First-principles data

r2SCAN+U predicts that Zn$_{2}$MnSiO$_{4}$(OH)$_{2}$ (P2$_{1}$/c, monoclinic) has a mean electron mass of 0.43 m_e.